Calculated properties

When a tetragonal CuAlSe₂ (103)/orthorhombic CdP₂ (100) stack is calculated with r²SCAN+rVV10, the separation work is 0.66 J m-2, the minimum interfacial distance is 2.20 Å and the interface dipole is 0.63 eV.

When I-42m Cu2CdSnTe4(001) on Fm-3m MgSe(100) is calculated with r²SCAN+rVV10, the separation work is 0.362 J m-2, the minimum interfacial distance is 2.46 Å and the interface dipole is 0.442 eV.

We ran r²SCAN+rVV10 on a bct In (101)/orthorhombic HfTe₅ (010) stack and found that its separation work is 0.297 J m-2, its minimum interfacial distance is 2.96 Å and its work function difference (In minus HfTe₅) is -0.614 eV.

We ran r²SCAN+rVV10 on a cubic Ar (100)/rhombohedral AgInO₂ (01-12) stack and found that its separation work is 0.182 J m-2, its minimum interfacial distance is 3.21 Å and its interface dipole is -0.363 eV.

When I41/amd GdVO4(110) on 4H SiC(10-10) is calculated with r²SCAN+rVV10, the separation work is 1.88 J m-2, the minimum interfacial distance is 1.64 Å and the interface dipole is -0.44 eV.

We ran r²SCAN+rVV10 on P6/mmm LaGa2(10-11) on Pnma Sb2Se3(100) (remark: this method failed a lab check: work of separation) and found that its separation work is 1.11 J m-2.

We ran r²SCAN+rVV10 on P63/mmc Re(10-10) on P6/mmm SrPd5(10-10) and found that its separation work is 4.84 J m-2, its minimum interfacial distance is 2.71 Å and its work function difference (Re minus SrPd₅) is -0.556 eV.

We ran r²SCAN+rVV10 on an orthorhombic LaYO₃ (001)/cubic Xe (110) stack and found that its separation work is 0.228 J m-2, its minimum interfacial distance is 3.48 Å and its interface dipole is 0.669 eV.

When an orthorhombic TiSi (110)/tetragonal YSi₂ (101) stack is calculated with r²SCAN+rVV10, the separation work is 2.30 J m-2, the minimum interfacial distance is 2.34 Å and the work function difference (TiSi minus YSi₂) is 0.76 eV.

We ran r²SCAN+rVV10 on an orthorhombic HfTe₅ (010)/rhombohedral AlF₃ (0001) stack (remark: this method failed a lab check: work of separation) and found that its separation work is 0.13 J m-2.

When a tetragonal BaZrN₂ (001)/tetragonal SnF₄ (001) stack is calculated with r²SCAN+rVV10, the separation work is 0.95 J m-2 and the minimum interfacial distance is 2.79 Å.

We ran r²SCAN+rVV10 on an orthorhombic SrSn (010)/tetragonal MoO₂ (100) stack and found that its separation work is 1.56 J m-2, its minimum interfacial distance is 2.32 Å and its work function difference (SrSn minus MoO₂) is -3.98 eV.

When a tetragonal Fe₂B (101)/orthorhombic MgSiN₂ (100) stack is calculated with r²SCAN+rVV10 (remark: this method failed a lab check: work of separation), the separation work is 2.22 J m-2.

When P63/mmc Nd(0001) on Fm-3m LaSe(100), fit 2 is calculated with r²SCAN+rVV10, the separation work is 1.27 J m-2, the minimum interfacial distance is 2.99 Å and the work function difference (Nd minus LaSe) is 1.06 eV.

When an orthorhombic NiSi (001)/anti-K2NiF4-type Ca₄Bi₂O (001) stack is calculated with r²SCAN+rVV10 (remark: this method failed a lab check: work of separation), the separation work is 1.16 J m-2.

We ran r²SCAN+rVV10 on a cementite-type Cr₃C (001)/monoclinic TiO (201) stack and found that its separation work is 4.15 J m-2, its minimum interfacial distance is 1.97 Å and its work function difference (Cr₃C minus TiO) is 1.49 eV.

We ran r²SCAN+rVV10 on an orthorhombic ZnSiN₂ (010)/cubic BeSe (100) stack and found that its separation work is 2.18 J m-2, its minimum interfacial distance is 1.59 Å and its interface dipole is 0.20 eV.

When a tetragonal FePt (001)/tetragonal Pt₂Si (112) stack is calculated with r²SCAN+rVV10, the separation work is 3.96 J m-2, the minimum interfacial distance is 2.27 Å and the work function difference (FePt minus Pt₂Si) is -0.797 eV.

We ran r²SCAN+rVV10 on a cubic Pd₃Sn (100)/orthorhombic PdP₂O₆ (210) stack (remark: this method failed a lab check: work of separation) and found that its separation work is 1.46 J m-2.

When a hexagonal close-packed Lu (10-11)/cubic ZrN (100) stack is calculated with r²SCAN+rVV10, the separation work is 2.77 J m-2, the minimum interfacial distance is 2.33 Å and the work function difference (Lu minus ZrN) is 1.34 eV.

We ran r²SCAN+rVV10 on a hexagonal YCuO₂ (11-22)/cubic SnF₃ (100) stack and found that its separation work is 1.25 J m-2, its minimum interfacial distance is 2.02 Å and its interface dipole is -0.66 eV.

When a tetragonal Sn (101)/B2 TmTl (110) stack is calculated with r²SCAN+rVV10, the separation work is 1.59 J m-2, the minimum interfacial distance is 2.92 Å and the work function difference (Sn minus TmTl) is 0.404 eV.

When Fm-3m Pt(111) on R-3m BaTiF6(11-20) is calculated with r²SCAN+rVV10 (remark: this method failed a lab check: work of separation), the separation work is 0.427 J m-2.

We ran r²SCAN+rVV10 on a hexagonal V₂AlC (0001)/trigonal InSiTe₃ (0001) stack (remark: this method failed a lab check: work of separation) and found that its separation work is 2.63 J m-2.

We ran r²SCAN+rVV10 on Fm-3m ThP(100) on P4/nmm BiOBr(001) (remark: this method failed a lab check: work of separation) and found that its separation work is 0.55 J m-2.

We ran r²SCAN+rVV10 on two-layer PdTeI₂ and found that its interfacial work of separation is 0.307 J m-2, its tangential interface stiffness (K_t) is 16.0 GPa/nm and its spacing between the closest atomic planes of the two layers is 1.389 Å.

We ran r²SCAN+rVV10 on a cubic Co₂MnSi (110)/Cu3Au-type VIr₃ (110) stack and found that its separation work is 5.13 J m-2, its minimum interfacial distance is 2.45 Å and its work function difference (Co₂MnSi minus VIr₃) is 0.04 eV.

When an orthorhombic KO (111)/trigonal PtS₂ (0001) stack is calculated with r²SCAN+rVV10, the separation work is 0.423 J m-2, the minimum interfacial distance is 3.11 Å and the interface dipole is -3.02 eV.

When a cubic Ti₂C (100)/rock-salt NbN (100) stack is calculated with r²SCAN+rVV10, the separation work is 4.49 J m-2, the minimum interfacial distance is 2.01 Å and the work function difference (Ti₂C minus NbN) is 0.69 eV.

We ran r²SCAN+rVV10 on a face-centered cubic Al (110)/orthorhombic Ba₂ZnAs₂ (010) stack (remark: this method failed a lab check: work of separation) and found that its separation work is 0.885 J m-2.

We ran r²SCAN+rVV10 on R-3m PtCoO2(0001) on P-6m2 InSe(0001) (remark: this method failed a lab check: work of separation) and found that its separation work is 1.67 J m-2.

We ran r²SCAN+rVV10 on an orthorhombic CaNb₂O₄ (010)/HfO₂ (011) [Pbca] stack and found that its separation work is 2.03 J m-2, its minimum interfacial distance is 2.16 Å and its interface dipole is -1.14 eV.